DFT results

According to DFT (r2SCAN), MnCr2HfS6 (R3) has an elastic constant (C11) of 144 GPa, an elastic constant (C12) of 54.9 GPa, an elastic constant (C13) of 62.7 GPa, an elastic constant (C33) of 142 GPa, an elastic constant (C44) of 54.6 GPa and an elastic constant (C14) of -10.4 GPa.